{"compound": "zinc tin sulfide Zn2SnS4", "space_group": "#121", "method": "PBEsol, with HSE06's band energies", "percentage of hole resistivity due to acoustic phonon scattering (rounded to the nearest 5%) [%]": 5, "momentum scattering time of holes [fs]": 16, "c-axis hole mobility (tetragonal, trigonal or hexagonal crystal) [cm²/Vs]": 28, "hole mobility μh along the most favorable axis, calculated with full matrix elements [cm²/Vs]": 28, "magnitude of the Seebeck coefficient at a hole concentration of 10¹⁸ cm⁻³ in that model [μV/K]": 540, "hole DOS effective mass from the HSE06 band structure [m_0]": 1.41}